Calculations on the Si_{Hf}–Sr_{Hf} center in HZO [Pc, #7] (compositionally ordered alloy) with r²SCAN yield a metastable (−/2−) double acceptor level above the valence band of 0.68 eV.
Calculations on interstitial Cu in alpha-Al2O3 [R-3c] with PBE0 yield a metastable (+/0) donor level above the valence band of 8.10 eV.
Calculations on As on Si's site next to interstitial H in 4H-SiC [P63mc] with HSE yield a metastable (2+/+) double donor level above the valence band of 1.94 eV, a metastable (2+/+) double donor level below the conduction band of 1.20 eV, a metastable (+/0) donor level above the valence band of 0.81 eV and a metastable (+/0) donor level below the conduction band of 2.33 eV.
Calculations on the Ge_{Zr}–V_{Zr} center in baddeleyite (zirconia) with r²SCAN (remark: Ge_Zr–v_Zr(-4) may not be converged) yield a metastable (3−/4−) transition level above the valence band of 1.40 eV and a metastable (4−/5−) transition level above the valence band of 3.61 eV.
With r²SCAN, we obtain for Li on Be's site next to interstitial H in wurtzite BeO [P63mc] a metastable (0/−) acceptor level above the valence band of 6.21 eV and a metastable (−/2−) double acceptor level above the valence band of 4.75 eV.
Calculations on the F_{O}–V_{Hf} center in zircon-type hafnium silicate with r²SCAN (remark: F_O–v_Hf(-5) has rearranged away from the named sites; the host may rearrange around F_O–v_Hf(-5); F_O–v_Hf(-5) may not be converged) yield a metastable (4−/5−) transition level above the valence band of 5.31 eV.
Calculations on the Sc_{Hf}–Sn_{Hf} center in monoclinic hafnium oxide [P21/c, #14] with HSE yield a metastable (2−/3−) triple acceptor level above the valence band of 4.45 eV and a metastable (2−/3−) triple acceptor level below the conduction band of 1.24 eV.
Calculations on the F_{O}–Ge_{La} center in hexagonal lanthanum oxide [P-3m1, #164] with r²SCAN yield a metastable (2+/+) double donor level above the valence band of 3.11 eV, a metastable (+/0) donor level above the valence band of 2.08 eV, a metastable (0/−) acceptor level above the valence band of 4.01 eV and a metastable (3−/4−) transition level above the valence band of 3.50 eV.
Calculations on the Sn_{Ga}–O_{i} center in β-gallium oxide with r²SCAN yield a metastable (0/−) acceptor level above the valence band of 1.68 eV.
With r²SCAN, we obtain for Y_{Ca} in cubic calcium fluoride (remark: the host may rearrange around Y_Ca(-1)) a metastable (0/−) acceptor level above the valence band of 7.64 eV.
With r²SCAN, we obtain for the Sc_{Ga}–Ga_{i} center in gallium nitride (remark: Sc_Ga–Ga_i(+1) has rearranged away from the named sites; the host may rearrange around Sc_Ga–Ga_i(0)) a metastable (+/0) donor level above the valence band of 2.52 eV.
Calculations on the Al_{Ga}–V_{In} center in IGZO [P2/m, #10] (compositionally ordered alloy) with HSE (remark: Al_Ga–v_In(-2) can rearrange into a lower defect; Al_Ga–v_In can rearrange into a lower defect) yield a metastable (−/2−) double acceptor level above the valence band of 1.26 eV and a metastable (−/2−) double acceptor level below the conduction band of 1.72 eV.